First-principles data

[r²SCAN] Sr₃Y₂Ge₃O₁₂ in Ia3̄d, cubic: unit cell volume = 2254 Å³, number of formula units Z = 8
[GGA-PBEsol] CdBeS₂ in Pna2₁, orthorhombic: unit cell volume (16 atoms) = 298.2 Å³
[r2SCAN+D4] LaCuOSe in P4/nmm: unit cell volume = 143.3 Å³, number of formula units Z = 2
[r²SCAN] rock-salt cadmium sulfide in Fm3̄m, cubic: unit cell volume (Z = 4) = 163.1 Å³